## CaMg2VO4 [Cmmm]
PET-OMat-S (machine-learned potential) results
remark: not the ground state
volume of the unit cell: 178.3 Å³
number of atoms in the cell: 16

## MnSe [R$\bar{3}$m]
PET-OMat-S (machine-learned potential) results
cell volume (hexagonal axes, 6 atoms): 119.6 Å³

## MgFe$_{2}$ [P6$_{3}$/mmc]
PET-OMat-S (machine-learned potential) results
volume of the conventional unit cell: 165.8 Å³
number of atoms in the cell: 12
volume per atom: 13.82 Å³

## sulvanite-type Cu$_{3}$VSe$_{4}$
DFT-r2SCAN results
volume of the conventional unit cell: 173.9 Å³
number of formula units Z: 1
volume per atom: 21.74 Å³

## rhombohedral Bi [R-3m]
DFT (LDA) results
conventional cell volume (hexagonal axes): 204.0 Å³
number of atoms in the cell: 6
volume per atom: 34.01 Å³

## GaSiSe [R-3m]
r2SCAN+rVV10 results
cell volume (hexagonal axes, 18 atoms): 414.7 Å³
volume per atom: 23.04 Å³

## SrSc$_{2}$SnO$_{6}$ [R32]
DFT (LDA) results
unit cell volume (hexagonal axes, 30 atoms): 369.1 Å³

## TaW$_{2}$ [Fmmm]
DFT-r2SCAN results
unit-cell volume: 198.4 Å³
number of atoms in the cell: 12

## CsLiTeBr4Cl2 [C2]
PET-OMAD-S (machine-learned potential) results
volume of the conventional unit cell (Z = 2): 642.5 Å³

## Tl$_{2}$Te$_{3}$ [Cc]
DFT-HSE06 results
volume of the conventional unit cell (Z = 4): 740.0 Å³

## RhIrBr$_{6}$ [C2]
r2SCAN+rVV10 results
cell volume: 416.0 Å³
number of formula units Z: 2

## LiCuGa$_{2}$Se$_{4}$ [I$\bar{4}$2m]
sX-LDA results
conventional cell volume (16 atoms): 346.3 Å³
volume per atom: 21.64 Å³

## Mn6ZnSn [Pm]
DFT-r2SCAN results
unit cell volume: 125.8 Å³
number of atoms in the cell: 8
volume per atom: 15.73 Å³

## Ta$_{2}$ZrPtSe$_{8}$ [C2]
PBE+D3(BJ) results
unit cell volume (24 atoms): 523.2 Å³

## Ga2Ge2O7 [C2/m]
DFT-r2SCAN results
cell volume V (22 atoms): 247.3 Å³

## In$_{2}$TlAl$_{2}$Sb$_{5}$ [Imm2]
DFT (LDA) results
cell volume (Z = 2): 639.3 Å³

## AgSn$_{4}$ [P4/nbm]
DFT-r2SCAN results
unit cell volume: 259.0 Å³
number of formula units Z: 2

## Fe7O8 [R-3m]
DFT-PBEsol results
cell volume (hexagonal axes): 442.7 Å³
number of atoms in the cell: 45

## TiNi6Si [Fm-3m]
DFT-r2SCAN results
volume of the unit cell (Z = 4): 347.5 Å³
volume per atom: 10.86 Å³

## Ba$_{5}$Bi$_{2}$O$_{9}$Br$_{2}$ [R32]
DFT-PBEsol results
unit-cell volume (hexagonal axes): 1206 Å³
number of atoms in the cell: 54

## fluorite-type CoSi2 [Fm-3m]
optB88-vdW results
volume of the unit cell: 155.0 Å³
number of formula units Z: 4
volume per atom: 12.92 Å³

## Ge2STe [R-3m]
DFT-PBEsol results
unit cell volume (hexagonal axes, 12 atoms): 266.5 Å³

## HoTaO$_{4}$ [P2/c]
DFT-PBE results
volume of the conventional unit cell: 149.3 Å³
number of formula units Z: 2

## ZrTi4N5 [I4/m]
GFN1-xTB (tight binding) results
unit cell volume: 186.5 Å³
number of atoms in the cell: 20